monoclinic CaGa₂SiP₃N (No. 8) / r²SCAN+D4 / calculated E_g 0.73 eV
tetragonal Ba₂SrH₄Cl₂ (No. 139) / DD-RSH-CAM with spin-orbit coupling / calculated E_g 4.91 eV